DFT-PBEsol predicts that copper substituting for silver (Cu_Ag) in Ag₂LaPd₄ [I4/mmm] (1 in 8) has a substitutional energy of 0.03 eV.
mBEEF predicts that cadmium substituting for lithium (Cd_Li) in LiNi₂P₂ [I4/mmm] (1 in 5) (remark: doubtful: it includes the strain energy of another functional's geometry) has a substitutional energy of 1.95 eV.
DFT-r2SCAN gives cadmium substituting for aluminum (Cd_Al) (site 2 of 3) in Al₃In₂N₆Sc [Cm] (1 in 9) a substitutional energy of 5.70 eV.
MACE-MPA-0 (machine-learned potential) gives hafnium substituting for zinc (Hf_Zn) in ilmenite O₃SnZn (1 in 8) a substitutional energy of -4.44 eV.
DFT-PBEsol predicts that tellurium substituting for selenium (Te_Se) in Co₂CsSe₂ [I4/mmm] (1 in 10) has a substitutional energy of 0.62 eV.
MACE-MPA-0 (machine-learned potential) gives Br substituting for O (site 1 of 2) in Mg2SiO4 [P-3m1] (1 in 24) a substitutional energy of 7.01 eV.
optB88-vdW gives chlorine substituting for nitrogen (Cl_N) (next to 6 Hf) in CHf₃N₂Zr [R3m] (1 in 8) (remark: doubtful: it includes the strain energy of another functional's geometry) a substitutional energy of 3.76 eV.
OFR2 predicts that bismuth substituting for silicon (Bi_Si) in Ba₃O₅Si [P4̄3m] (1 in 4) (remark: doubtful: it includes the strain energy of another functional's geometry) has a substitutional energy of 7.40 eV.
DFT-HSE06 predicts that ruthenium substituting for iridium (Ru_Ir) in Ba₂Ir₃O₉ [I23] (1 in 6) has a substitutional energy of -0.66 eV.
DFT-HSE06 gives tantalum substituting for zirconium (Ta_Zr) (14-fold site) in FeSb₂Zr₆ [P31m] (1 in 18) a substitutional energy of 0.29 eV.
DFT-r2SCAN gives Ga substituting for B in AlB2-type VB2 [P6/mmm] (1 in 16) a substitutional energy of 4.29 eV.
N12 predicts that Zn substituting for Ag in CaAg2In5 [Immm] (1 in 6) (remark: doubtful: it includes the strain energy of another functional's geometry) has a substitutional energy of 0.19 eV.